- Ni3Zn3Ge in R-3m: DFT (r2SCAN) electrical resistivity at 300 K 17.4 uOhm cm
- GaAl3P4 in P3m1, constrained to the GaAl3As4 lattice: DFT (r2SCAN) lowest optical-branch frequency at the BZ center (negative for an imaginary mode) 79.57 cm-1, direction-averaged optical dielectric constant 8.122, directionally averaged long-wavelength refractive index 2.850
- Ba2TeF2 in I4/mmm: r²SCAN+rVV10 and r²SCAN electron–LO-phonon coupling constant αe 2.91, e⁻ polaron binding energy 79 meV, polaron-renormalized electron effective mass 1.3 m₀, mean energy of the longitudinal polar phonons 26 meV
- T′-phase Eu2CuO4: DFT (r2SCAN) K/G 2.07, longitudinal elastic wave velocity (vl) 5.54 km/s, sound velocity vT (shear mode) 3.01 km/s, Debye-averaged speed of sound 3.35 km/s, Debye temperature 426 K, lower limit of lattice thermal conductivity 1.2 W/(m K) [experiment: Debye temperature = 172 K (T', ceramic, for Eu, Eu site only, not whole lattice; sintered 1000 C, Mössbauer line area)]